{"formula": "NaGaBiSb3", "sg": "Pnma, no. 62", "xc": "r²SCAN+rVV10", "total magnetic moment [μB/formula unit]": 0.00}
{"formula": "EuNi2As2", "sg": "P4/nmm, no. 129", "xc": "PBE", "total magnetic moment [μB/formula unit]": 0.00}
{"formula": "BaCu3", "sg": "R-3m, no. 166", "xc": "r²SCAN", "total magnetic moment [μB/formula unit]": 0.00}
{"formula": "Ca2CdAs2", "sg": "Cm", "xc": "r²SCAN", "total magnetic moment [μB/formula unit]": 0.00}
{"formula": "Ni3Pb2Sn", "sg": "P-3m1, no. 164", "xc": "r²SCAN", "total magnetic moment [μB/formula unit]": 0.00}
{"formula": "MnFeCr10N12", "sg": "P4mm, no. 99", "xc": "r²SCAN", "total magnetic moment [μB/formula unit]": 0.00}
{"formula": "LuRhCo", "sg": "Imma, no. 74", "xc": "PBEsol", "remark": "another spin order may be lower", "total magnetic moment [μB/formula unit]": 0.60}
{"formula": "Ta2Ge2C", "sg": "P6_3/mmc, no. 194", "xc": "r²SCAN", "total magnetic moment [μB/formula unit]": 0.00}
{"formula": "Zn2AsN3", "sg": "Imm2, no. 44", "xc": "r²SCAN", "total magnetic moment [μB/formula unit]": 0.00}
{"formula": "orthorhombic perovskite ScAlO3", "xc": "PBE0", "total magnetic moment [μB/formula unit]": 0.00}
{"formula": "Ag2V2O7", "sg": "P-1, no. 2", "xc": "r²SCAN+U", "total magnetic moment [μB/formula unit]": 0.00}
{"formula": "MgNiAl2", "sg": "Cmcm, no. 63", "xc": "PBE", "total magnetic moment [μB/formula unit]": 0.00}
{"formula": "MoMn2B4", "sg": "Immm, no. 71", "xc": "HSE06", "total magnetic moment [μB/formula unit]": 5.10}
{"formula": "Ti2Ta3V3O16", "sg": "P1, no. 1", "xc": "r²SCAN", "remark": "the magnetic order is undecided", "total magnetic moment [μB/formula unit]": 0.00}
{"formula": "Ni3MnSc4O12", "sg": "P-1, no. 2", "xc": "r²SCAN+U", "total magnetic moment [μB/formula unit]": 7.0}
{"formula": "Ni2CrS4", "sg": "Imma", "xc": "r²SCAN", "total magnetic moment [μB/formula unit]": 2.1}